{"formula": "VW2Mo2", "sg": "R-3m", "xc": "r²SCAN", "DOS at the Fermi level (SOC included) [per eV per atom]": 0.44}
{"formula": "Li3Pa2US6", "sg": "C2/m", "xc": "r²SCAN", "DOS at the Fermi level (SOC included) [per eV per atom]": 0.56}
{"formula": "Pd3Pt2Bi2", "sg": "C2/m", "xc": "r²SCAN", "DOS at the Fermi level (SOC included) [per eV per atom]": 0.63}
{"formula": "Y4SnSb2Se", "sg": "P2/m", "xc": "r2SCAN+rVV10", "DOS at the Fermi level (SOC included) [per eV per atom]": 0.14}